Computed values

Formula & Space group & Theory & Unit cell volume [Å³] & Number of formula units Z \\
\hline
Ni3CuAl2 & P4/mmm & vdW-DF3-opt1 & 68.52 & 1 \\